Computed values

At the r2SCAN level, VFeCoNi (Pmmm, #47) shows a formation energy of -0.1 eV per atom.